Computed values

Crystal  Symmetry  System  Method  Result
Ti5Co2  C2/c  -  r²SCAN  unscreened Drude plasma energy 1.58 eV; minimum unscreened plasma energy over polarizations 1.18 eV; lowest-energy plasmon 15.73 eV; absorptance averaged over the solar spectrum in the opaque limit 42 %; daylight transmittance of a 10 nm film 18 %; width of the hyperbolic frequency range 0.00 eV
Fe₃Ir₂Ni₅  P3m1  +3% uniaxial strain along [0001], other dimensions held  r²SCAN  magnetic moment 1.3 μB per atom
TiSiO₄  Cmmm  -  AM05  bulk modulus B_0 253 GPa
CaMg₆NiO₈  P4/mmm  at 600 K  r2SCAN+U  phononic part of the thermal conductivity 7.7 W m⁻¹ K⁻¹; isotopically pure lattice thermal conductivity 7.7 W m⁻¹ K⁻¹; phonon thermal conductivity for a grain size of 100 nm 5.1 W m⁻¹ K⁻¹; lattice thermal diffusivity (D_lat) 2.0 mm²/s; C_V/V 3.89 MJ/(m³ K); anharmonic linewidth/frequency (heat-capacity-weighted, %) 4.1